Simulation summary

Within r2SCAN, PtAu<sub>3</sub>Sn<sub>6</sub> (space group P3m1) is found to have a total magnetic moment per formula unit of 0.00 μB. Within r2SCAN+U, Ce<sub>3</sub>AmV<sub>4</sub>O<sub>16</sub> (space group P-4m2) is found to have a total magnetic moment of 9.00 μB/formula unit. Within r2SCAN, Y<sub>2</sub>Ni<sub>2</sub>Hg (space group Cmmm) is found to have a total magnetic moment per formula unit of 0.00 μB. TiPd<sub>3</sub>Zn<sub>2</sub> (space group P4/mmm) was studied in PBEsol, where its total magnetic moment equals 0.25 μB/formula unit.